DFT results

formula & symmetry & functional & result \\
\hline
CaTaPd6 & P4/mmm & r2SCAN meta-GGA & stiffness matrix element C$_{11}$ 229 GPa; stiffness matrix element C$_{12}$ 117 GPa; stiffness matrix element C$_{13}$ 110 GPa; stiffness matrix element C$_{33}$ 212 GPa; stiffness matrix element C$_{44}$ 78.7 GPa; stiffness matrix element C$_{66}$ 94.6 GPa \\
Nb$_{4}$PdIn & No. 65 & r2SCAN meta-GGA & stiffness matrix element C$_{44}$ 56.6 GPa; stiffness matrix element C$_{55}$ 45.6 GPa; stiffness matrix element C$_{66}$ 79.3 GPa \\